Simulation summary

Crystal	Symmetry	Method	Result
hexagonal BiSe2Ta	P-6m2	r2SCAN+rVV10	volume of the conventional unit cell 95.64 Å³; number of atoms in the cell 4
monoclinic MgO3Si	C2/m	revPBE	volume of the unit cell 193.2 Å³; number of formula units Z 4
tetragonal Ge3O9SnTi2	P4/mmm	PBE+U	conventional cell volume 187.3 Å³; number of atoms in the cell 15; volume per atom 12.49 Å³
Zr3B3N	Cmcm	GGA-PBEsol	volume of the unit cell (Z = 4) 322.3 Å³